DFT results

* C10H13NO3 in P-1: r²SCAN+rVV10 shifted to the HSE06 gap refractive index at long wavelengths 1.76, electronic permittivity 3.09, refractive index at 589 nm 1.83, birefringence at long wavelengths 0.432, birefringence at 589 nm 0.560, Abbe number 11
* HPOF2 in Pbca: r²SCAN+rVV10 shifted to the HSE06 gap refractive index at long wavelengths 1.45, electronic permittivity 2.11, refractive index at 589 nm 1.46, birefringence at long wavelengths 0.013, birefringence at 589 nm 0.014, Abbe number 80
* La2Hf2O5Te2 in I4/mmm: r²SCAN shifted to the HSE06 gap+SOC refractive index at long wavelengths 2.48, electronic permittivity 6.16, refractive index at 589 nm 2.72, birefringence at long wavelengths 0.059, birefringence at 589 nm 0.136, onset of direct absorption at 1 per μm 1.93 eV
* Fe2O(SO4)2·7H2O in P-1: r²SCAN+U+rVV10 shifted to the HSE06 gap refractive index at long wavelengths 1.61, electronic permittivity 2.60, refractive index at 589 nm 1.64, birefringence at long wavelengths 0.072, birefringence at 589 nm 0.085, Abbe number 28; vs expt.: refractive index = 1.598 (amarantite, at 589 nm, middle principal value)